DFT results

According to DFT-PBE, TlAg2Li (I4/mmm, #139) has a volume of the unit cell (8 atoms) of 153.5 Å³.
According to DFT-HSE06, AlTa4Si (I422, #97) has a volume of the unit cell of 197.9 Å³ and a number of atoms in the cell of 12.
According to DFT-PBEsol, SnGaCo (F-43m, #216) has a cell volume (Z = 4) of 200.7 Å³.
At the DFT-r2SCAN level, Al4GaFe5 (P4/mmm, #123) shows a volume of the unit cell of 127.9 Å³, a number of atoms in the cell of 10 and a volume per atom of 12.79 Å³.
According to DFT-HSE06, Ba2CaMgN8 (C2) has a unit cell volume of 394.6 Å³ and a number of formula units Z of 2.
According to MS2, Sr2TiHfO6 (P4/mmm) has a unit cell volume of 129.0 Å³ and a number of formula units Z of 1.
According to SevenNet-0 (machine-learned potential), Ru2CaSrO6 (I-42m, #121) has a volume of the conventional unit cell of 243.6 Å³ and a number of formula units Z of 2.
At the DFT-r2SCAN level, AlCa2Li (Fm-3m, #225) shows a unit-cell volume (Z = 4) of 441.6 Å³.
According to r²SCAN+rVV10, Sn3Bi2Sb6 (R-3m) has a conventional cell volume (hexagonal axes, Z = 3) of 1013 Å³ and a volume per atom of 30.70 Å³.
At the DFT-r2SCAN level, AgCuMg2K2Se4 (P-1, #2) shows a cell volume (10 atoms) of 268.9 Å³.
At the r²SCAN+rVV10 level, Sn2Hf5Te2Se10 (Pm, #6) shows a volume of the conventional unit cell (Z = 1) of 523.3 Å³.
At the PET-MAD-S 1.6 (machine-learned potential) level, Ga3Cs3Sb2AsH3 (R3, #146) shows a unit-cell volume (hexagonal axes, 36 atoms) of 964.1 Å³ and a volume per atom of 26.78 Å³.
At the r²SCAN-L level, pyrite FeS2 shows a cell volume (Z = 4) of 160.1 Å³ and a volume per atom of 13.34 Å³.
According to rigid-ion Morse (force field), Zr2GeSiO8 (I-4) has a unit cell volume (24 atoms) of 245.9 Å³.
According to DFT-r2SCAN, Zn3Pr (Pnma, #62) has a unit cell volume (Z = 4) of 313.9 Å³ and a volume per atom of 19.62 Å³.
At the PET-MAD-S 1.6 (machine-learned potential) level, InHBr (Immm, #71) shows a volume of the conventional unit cell (12 atoms) of 341.3 Å³.
According to r²SCAN+D3(BJ), Ne (Fm-3m, #225) (remark: doubtful: two programs disagree under rVV10) has a cell volume V of 69.19 Å³ and a number of atoms in the cell of 4.
At the DFT-r2SCAN level, Fe9P (P6_3/mmc, #194) shows a cell volume V (20 atoms) of 233.4 Å³.
According to SevenNet-l3i5 (machine-learned potential), Al3RuTi (P3m1, #156) has a unit cell volume of 83.52 Å³ and a number of atoms in the cell of 5.
According to HSE12s, Ba2PdCu3Ga4 (P-4m2) has a unit cell volume of 218.1 Å³ and a number of formula units Z of 1.
At the DFT-PBE level, GaCdPtLi (F-43m, #216) shows a volume of the unit cell of 260.8 Å³, a number of formula units Z of 4 and a volume per atom of 16.30 Å³.
According to r²SCAN+rVV10, SnS2 (Pnnm, #58) has a conventional cell volume of 134.7 Å³ and a number of formula units Z of 2.
At the DFT-PBEsol level, TaTiGe2 (Pmmm, #47) shows a unit-cell volume of 63.93 Å³ and a number of atoms in the cell of 4.
At the r²SCAN+D4 level, KCsTe (R-3m, #166) shows a conventional cell volume (hexagonal axes, Z = 6) of 937.1 Å³.
According to DFT-r2SCAN, AuK2 (Fm-3m, #225) has a volume of the conventional unit cell (12 atoms) of 498.7 Å³ and a volume per atom of 41.56 Å³.
According to r²SCAN+rVV10, Ga2AgTe3I (Cm, #8) has a unit cell volume (14 atoms) of 454.9 Å³.
According to DFT-PBEsol, K2PtSe2 (Cmc21) has a unit cell volume (20 atoms) of 545.3 Å³.
According to MACE-MPA-0 (machine-learned potential), B2Te5 (I4/m, #87) has a cell volume of 406.9 Å³, a number of formula units Z of 2 and a volume per atom of 29.07 Å³.
According to DFT-PBE, VCo2Sn (Fm-3m) has a unit cell volume of 218.2 Å³ and a number of formula units Z of 4.
According to HSEsol, Sn2Cu3Si3P6 (I-43m, #217) has a unit cell volume (Z = 4) of 985.6 Å³.
According to MACE-MPA-0 (machine-learned potential), GeCS4 (I-4, #82) has a unit cell volume (Z = 2) of 246.2 Å³ and a volume per atom of 20.51 Å³.
According to DFT-r2SCAN, PdPtCuGa (I-4m2) has a unit cell volume of 110.4 Å³, a number of atoms in the cell of 8 and a volume per atom of 13.80 Å³.